Q: What does PET-MAD-S 1.6 (machine-learned potential) give for PbSi₃Ge₄ in R3m?
A: The unit cell volume (hexagonal axes) is 570.2 Å³ and the number of atoms in the cell is 24.

Task: estimate the MACE-MPA-0+D3(BJ) (machine-learned potential) result for arsenic monoselenide (AsSe) in P2₁/c.
Answer: unit cell volume 868.1 Å³ and number of atoms in the cell 32

Task: estimate the r²SCAN+rVV10 result for CaGaSiH in P3m1.
Answer: unit cell volume (Z = 1) 67.32 Å³ and volume per atom 16.83 Å³

Task: estimate the rev-vdW-DF2 result for ScZnCuO₃ in P3m1.
Answer: unit cell volume 65.18 Å³, number of atoms in the cell 6 and volume per atom 10.86 Å³

Task: estimate the DFT (r2SCAN) result for PaPuVO6 in P-31c.
Answer: unit cell volume (18 atoms) 246.2 Å³

Q: What does vdW-DF-cx give for h-boron nitride?
A: The unit cell volume (4 atoms) is 34.59 Å³ and the volume per atom is 8.649 Å³.

Task: estimate the DFT (r2SCAN) result for CuIr in P4/mmm.
Answer: unit cell volume 26.22 Å³ and number of atoms in the cell 2

Task: estimate the DFT (PBEsol) result for Cu₃S₂ in R3m.
Answer: unit cell volume (hexagonal axes, Z = 3) 227.2 Å³

Q: What does revTPSS give for manganese bismuth (MnBi) in P6₃/mmc?
A: The unit cell volume is 88.73 Å³ and the number of atoms in the cell is 4.

Q: What does DFT (PBEsol) give for Al₂PtNb in P4/mmm?
A: The unit cell volume (Z = 1) is 61.27 Å³.

Q: What does DFT (PBE) give for LaO2 in Fm-3m?
A: The unit cell volume (12 atoms) is 192.1 Å³.

Q: What does PET-MAD-S 1.6 (machine-learned potential) give for PbSi₂Ge₃ in C222₁?
A: The unit cell volume is 584.5 Å³, the number of formula units Z is 4 and the volume per atom is 24.35 Å³.

Task: estimate the DFT (r2SCAN) result for Ta3NbMo2C2N4 in P3m1.
Answer: unit cell volume 128.3 Å³ and number of formula units Z 1

Q: What does DFT (r2SCAN) give for SrPb4SeS4 in Imm2?
A: The unit cell volume is 549.1 Å³, the number of atoms in the cell is 20 and the volume per atom is 27.45 Å³.

Q: What does PBE0 give for CuFe2Sn2O6(OH)4 in P21/c?
A: The unit cell volume is 350.0 Å³, the number of formula units Z is 2 and the volume per atom is 9.210 Å³.

Task: estimate the LAK result for ZnRh₂Ir in I4/mmm.
Answer: unit cell volume (Z = 2) 115.2 Å³